First-principles data

- La1 Np2 Te6 Tl3 (C2/m, monoclinic): r²SCAN+rVV10 field gradient Vzz (La) 1.67 ×10²¹ V/m², field gradient's asymmetry (La) 0.23, quadrupole coupling size (La) 8.32 MHz, highest NQR line (La) 1.77 MHz
- Mg2AuGe (Pmmn): r2SCAN field gradient Vzz (Mg) -0.12 ×10²¹ V/m², field gradient's asymmetry (Mg) 0.55, quadrupole coupling size (Mg) 0.564 MHz, highest NQR line (Mg) 0.161 MHz, field gradient Vzz (Ge) 2.56 ×10²¹ V/m², field gradient's asymmetry (Ge) 0.06
- Au1 In4 (Ccce, orthorhombic): r2SCAN field gradient Vzz (In) 6.30 ×10²¹ V/m², field gradient's asymmetry (In) 0.67, quadrupole coupling size (In) 118 MHz, highest NQR line (In) 18.8 MHz
- Au2TiTe3 (C2/m): r²SCAN+rVV10 field gradient Vzz (Ti) -2.40 ×10²¹ V/m², field gradient's asymmetry (Ti) 0.34, quadrupole coupling size (Ti) 14.3 MHz, highest NQR line (Ti) 3.03 MHz
- Br4 S9 V4 (P4/nmm, tetragonal): r²SCAN+rVV10 field gradient Vzz (V) -2.56 ×10²¹ V/m², field gradient's asymmetry (V) 0.43, quadrupole coupling size (V) 3.22 MHz, highest NQR line (V) 0.678 MHz, field gradient Vzz (Br) -26.6 ×10²¹ V/m², field gradient's asymmetry (Br) 0.36
- Cu4 In1 Sc1 (F-43m, cubic): r2SCAN field gradient Vzz (Sc) 0.00 ×10²¹ V/m², field gradient Vzz (Cu) -6.02 ×10²¹ V/m², field gradient's asymmetry (Cu) 0.00, quadrupole coupling size (Cu) 32.0 MHz, highest NQR line (Cu) 16.0 MHz, field gradient Vzz (In) 0.00 ×10²¹ V/m²
- Cd1 F6 K1 Pd1 (Imma, orthorhombic): r2SCAN field gradient Vzz (K) -1.35 ×10²¹ V/m², field gradient's asymmetry (K) 0.46, quadrupole coupling size (K) 1.97 MHz, highest NQR line (K) 1.02 MHz, field gradient Vzz (Cd) -12.6 ×10²¹ V/m², field gradient's asymmetry (Cd) 0.19
- C₁₀H₁₄N₂O₂S (P-1, triclinic): r²SCAN+rVV10 field gradient Vzz (S) 3.77 ×10²¹ V/m², field gradient's asymmetry (S) 0.47, quadrupole coupling size (S) 6.32 MHz, highest NQR line (S) 3.27 MHz
- Al2 La3 Rh4 (C2/m, monoclinic): r2SCAN field gradient Vzz (Al) 2.91 ×10²¹ V/m², field gradient's asymmetry (Al) 0.35, quadrupole coupling size (Al) 10.3 MHz, highest NQR line (Al) 3.03 MHz
- Ni1 Sn2 Ta6 (P-62m, hexagonal): r2SCAN field gradient Vzz (Ni) -4.31 ×10²¹ V/m², field gradient's asymmetry (Ni) 0.00, quadrupole coupling size (Ni) 16.9 MHz, highest NQR line (Ni) 8.45 MHz, field gradient Vzz (Sn) 9.96 ×10²¹ V/m², field gradient's asymmetry (Sn) 0.00
- Ga1 La1 Rh1 (Pnma, orthorhombic): r2SCAN field gradient Vzz (La) 4.66 ×10²¹ V/m², field gradient's asymmetry (La) 0.39, quadrupole coupling size (La) 23.2 MHz, highest NQR line (La) 4.90 MHz, field gradient Vzz (Rh) 8.58 ×10²¹ V/m², field gradient's asymmetry (Rh) 0.05
- As1 S1 Y1 (Pnma, orthorhombic): r2SCAN field gradient Vzz (S) -2.60 ×10²¹ V/m², field gradient's asymmetry (S) 0.17, quadrupole coupling size (S) 4.37 MHz, highest NQR line (S) 2.20 MHz
- Ba2 Pd2 Zn3 (C2/m, monoclinic): r2SCAN field gradient Vzz (Ba) -13.5 ×10²¹ V/m², field gradient's asymmetry (Ba) 0.39, quadrupole coupling size (Ba) 77.1 MHz, highest NQR line (Ba) 39.5 MHz, field gradient Vzz (Pd) 12.6 ×10²¹ V/m², field gradient's asymmetry (Pd) 0.64
- Ag1 Au2 Cu1 Pd4 (P4/mmm, tetragonal): r2SCAN field gradient Vzz (Pd) -2.09 ×10²¹ V/m², field gradient's asymmetry (Pd) 0.56, quadrupole coupling size (Pd) 33.4 MHz, highest NQR line (Pd) 9.49 MHz, field gradient Vzz (Cu) -0.39 ×10²¹ V/m², field gradient's asymmetry (Cu) 0.00
- Mn1 Nb1 Te3 Tl1 (P2₁/m, monoclinic): r²SCAN+rVV10 field gradient Vzz (Nb) -4.66 ×10²¹ V/m², field gradient's asymmetry (Nb) 0.55, quadrupole coupling size (Nb) 36.1 MHz, highest NQR line (Nb) 5.87 MHz
- Ba1 Ca2 Pd1 Sr1 (P4/mmm, tetragonal): r2SCAN field gradient Vzz (Ba) -7.97 ×10²¹ V/m², field gradient's asymmetry (Ba) 0.00, quadrupole coupling size (Ba) 45.5 MHz, highest NQR line (Ba) 22.7 MHz, field gradient Vzz (Sr) -0.95 ×10²¹ V/m², field gradient's asymmetry (Sr) 0.00
- Ca1 Cu2 La1 (Amm2, orthorhombic): r2SCAN field gradient Vzz (Ca) -0.81 ×10²¹ V/m², field gradient's asymmetry (Ca) 0.54, quadrupole coupling size (Ca) 0.803 MHz, highest NQR line (Ca) 0.167 MHz, field gradient Vzz (La) 4.16 ×10²¹ V/m², field gradient's asymmetry (La) 0.67
- Al4 Co1 Pr1 (Pmma, orthorhombic): r2SCAN field gradient Vzz (Co) -1.87 ×10²¹ V/m², field gradient's asymmetry (Co) 0.19, quadrupole coupling size (Co) 19.0 MHz, highest NQR line (Co) 4.05 MHz
- TiFeNiIr (Pmmm): r2SCAN field gradient Vzz (Ti) 1.65 ×10²¹ V/m², field gradient's asymmetry (Ti) 0.51, quadrupole coupling size (Ti) 9.83 MHz, highest NQR line (Ti) 2.05 MHz, field gradient Vzz (Fe) 5.54 ×10²¹ V/m², field gradient's asymmetry (Fe) 0.88
- C₁₇H₁₁NO (P-1, triclinic): r²SCAN+rVV10 field gradient Vzz (O) 13.9 ×10²¹ V/m², field gradient's asymmetry (O) 0.11, quadrupole coupling size (O) 8.63 MHz, highest NQR line (O) 2.58 MHz, field gradient Vzz (N) -7.82 ×10²¹ V/m², field gradient's asymmetry (N) 0.23
- Mo5 Ta1 V2 W1 (Cmc2₁, orthorhombic): r2SCAN field gradient Vzz (Ta) -3.86 ×10²¹ V/m², field gradient's asymmetry (Ta) 0.87, quadrupole coupling size (Ta) 296 MHz, highest NQR line (Ta) 58.3 MHz, field gradient Vzz (W) 2.71 ×10²¹ V/m², field gradient's asymmetry (W) 0.12
- Ga1 Sb3 Zr2 (P-4m2, tetragonal): r2SCAN field gradient Vzz (Zr) 1.32 ×10²¹ V/m², field gradient's asymmetry (Zr) 0.07, quadrupole coupling size (Zr) 5.62 MHz, highest NQR line (Zr) 1.68 MHz, field gradient Vzz (Ga) -10.9 ×10²¹ V/m², field gradient's asymmetry (Ga) 0.00
- In1 Rh2 Sn1 (I4/mmm, tetragonal): r2SCAN field gradient Vzz (Rh) 1.63 ×10²¹ V/m², field gradient's asymmetry (Rh) 0.00, field gradient Vzz (In) -4.69 ×10²¹ V/m², field gradient's asymmetry (In) 0.00, quadrupole coupling size (In) 87.6 MHz, highest NQR line (In) 14.6 MHz
- C20H10Br2N2 (C2/c): r²SCAN+rVV10 field gradient Vzz (N) -9.91 ×10²¹ V/m², field gradient's asymmetry (N) 0.31, quadrupole coupling size (N) 4.90 MHz, highest NQR line (N) 4.05 MHz, field gradient Vzz (Br) 78.0 ×10²¹ V/m², field gradient's asymmetry (Br) 0.11
- Ga1 Pd1 Pu1 (P6₃/mmc, hexagonal): r2SCAN field gradient Vzz (Pd) 11.6 ×10²¹ V/m², field gradient's asymmetry (Pd) 0.11, quadrupole coupling size (Pd) 186 MHz, highest NQR line (Pd) 55.6 MHz, field gradient Vzz (Ga) 12.5 ×10²¹ V/m², field gradient's asymmetry (Ga) 0.06
- Y4GaSnO (Cmcm): r2SCAN field gradient Vzz (Ga) -3.44 ×10²¹ V/m², field gradient's asymmetry (Ga) 0.58, quadrupole coupling size (Ga) 14.2 MHz, highest NQR line (Ga) 7.51 MHz, field gradient Vzz (Sn) 4.41 ×10²¹ V/m², field gradient's asymmetry (Sn) 0.84
- Cu2MnCl5 (Cm): r²SCAN+U+rVV10 field gradient Vzz (Cu) -7.21 ×10²¹ V/m², field gradient's asymmetry (Cu) 0.39, quadrupole coupling size (Cu) 38.3 MHz, highest NQR line (Cu) 19.7 MHz, field gradient Vzz (Mn) -2.28 ×10²¹ V/m², field gradient's asymmetry (Mn) 0.25
- Cs3CeY2Se6 (C2/m): r²SCAN+rVV10 field gradient Vzz (Y) 1.48 ×10²¹ V/m², field gradient's asymmetry (Y) 0.05
- ScSbO4 (Cmmm): r2SCAN field gradient Vzz (Sc) 2.82 ×10²¹ V/m², field gradient's asymmetry (Sc) 0.59, quadrupole coupling size (Sc) 15.0 MHz, highest NQR line (Sc) 3.10 MHz, field gradient Vzz (Sb) 12.2 ×10²¹ V/m², field gradient's asymmetry (Sb) 0.93
- I4 Rb2 Te1 (I4/mmm, tetragonal): r²SCAN+rVV10 field gradient Vzz (Rb) 0.131 ×10²¹ V/m², field gradient's asymmetry (Rb) 0.00, quadrupole coupling size (Rb) 0.422 MHz, highest NQR line (Rb) 0.211 MHz, field gradient Vzz (Te) -137 ×10²¹ V/m², field gradient's asymmetry (Te) 0.00
- β-K2SO4-type caesium selenate: r2SCAN field gradient Vzz (Se) -0.74 ×10²¹ V/m², field gradient's asymmetry (Se) 0.66
- Ga2 In7 Sr3 (Cmmm, orthorhombic): r2SCAN field gradient Vzz (Ga) 0.79 ×10²¹ V/m², field gradient's asymmetry (Ga) 0.22, quadrupole coupling size (Ga) 3.26 MHz, highest NQR line (Ga) 1.64 MHz